compound & space group & functional & result \\
\hline
lanthanum lead niobium oxide LaPb2NbO6 & Pmm2 & SevenNet-l3i5 (machine-learned potential) & unit cell volume (10 atoms) 182.6 Å³; volume per atom 18.26 Å³ \\
AlBAs2 & P-4m2 & revPBE & unit cell volume 75.36 Å³; number of formula units Z 1; volume per atom 18.84 Å³ \\
calcium aluminum phosphide Ca3AlP3 & Pnma & r2SCAN+rVV10 & unit cell volume 631.4 Å³; number of formula units Z 4; volume per atom 22.55 Å³ \\
TaIr2Ni & P4/mmm & PET-OMat-S (machine-learned potential) & unit cell volume 57.31 Å³; number of formula units Z 1 \\
tungsten titanium selenide WTiSe4 & Pmma & rev-vdW-DF2 & unit cell volume 260.0 Å³; number of formula units Z 2; volume per atom 21.67 Å³ \\
barium aluminum oxide Ba2Al2O5 & P4/mmm & PBEsol & unit cell volume 118.3 Å³; number of atoms in the cell 9 \\
K2S & Fm-3m & PBEsol & unit cell volume 390.7 Å³; number of atoms in the cell 12 \\
molybdenum telluride MoTe2 & P-6m2 & vdW-DF3-opt2 & unit cell volume (3 atoms) 84.56 Å³ \\
titanium tin sulfide TiSnS4 & Imma & PET-OMat-S (machine-learned potential) & unit cell volume 536.2 Å³; number of formula units Z 4 \\
AlCaTeO6 & P-31c & r2SCAN & unit cell volume (18 atoms) 221.6 Å³ \\
EuB2O3F2 & P321 & r2SCAN+rVV10 & unit cell volume (Z = 1) 76.16 Å³ \\
Si3C2Ge & C2 & PBE & unit cell volume 329.2 Å³; number of formula units Z 4 \\
cadmium gallium chloride CdGaCl5 & I-4 & r2SCAN+rVV10 & unit cell volume (14 atoms) 342.7 Å³ \\
B33 HfPt & Cmcm & r2SCAN & unit cell volume (8 atoms) 149.3 Å³ \\
hafnium vanadium tungsten carbide Hf3VWC5 & R3m & PBEsol & unit cell volume (hexagonal axes) 331.6 Å³; number of formula units Z 3 \\
Cs-Sn-Bi compound Cs2SnBi2 & P42/mcm & HSE06 & unit cell volume 511.1 Å³; number of formula units Z 2 \\
MnAgPO4 & P-1 & r2SCAN+U & unit cell volume (Z = 4) 344.7 Å³ \\
strontium aluminum silicide SrAl2Si2 & P-3m1 & r2SCAN & unit cell volume 113.0 Å³; number of formula units Z 1; volume per atom 22.61 Å³ \\
tin carbide SnC & P63/mmc & PBE+D3(BJ) & unit cell volume 88.95 Å³; number of atoms in the cell 4 \\
zinc mercury selenide Zn3HgSe4 & Amm2 & LDA & unit cell volume 392.4 Å³; number of formula units Z 2 \\
Hf-Ni-Sn compound HfNi4Sn & F-43m & PBEsol & unit cell volume (24 atoms) 316.8 Å³ \\
lanthanum copper antimonide La3Cu3Sb4 & I-43d & r2SCAN & unit cell volume (Z = 4) 967.2 Å³ \\
nickel osmium oxide NiOs2O6 & R3 & r2SCAN+U & unit cell volume (hexagonal axes, 27 atoms) 297.8 Å³ \\
ordered PbS0.5Se0.5 & I41/amd & HSE06 & unit cell volume (16 atoms) 448.0 Å³ \\